First-principles data

When Cu2PdH2 (I4/mmm) is calculated with PET-MAD-S 1.6 (machine-learned potential), the arithmetic mean of the Voigt and Reuss shear moduli is 37.30 GPa, the modulus of elasticity (Hill average) is 102.6 GPa, the elastic stiffness coefficient c$_{11}$ is 178.8 GPa, the elastic stiffness coefficient c$_{12}$ is 87.70 GPa, the elastic stiffness coefficient c$_{13}$ is 126.1 GPa and the elastic stiffness coefficient c$_{33}$ is 234.4 GPa.